Calculated properties

Q: What does PBEsol give for TiSiO4 (Cmmm) (remark: doubtful)?
A: The one-third of the trace of the high-frequency dielectric tensor is 5.713, the orientation-averaged phonon thermal conductivity at 300 K is 24.06 W/(m·K), the lattice thermal conductivity (κ_xx + κ_yy + κ_zz)/3 at 300 K with one isotope per element is 24.25 W/(m·K) and the mean long-wavelength refractive index is 2.390.

Q: What does r2SCAN give for anatase-type SnO₂(213) (I4₁/amd)?
A: The E_surf is 1.28 J/m^2.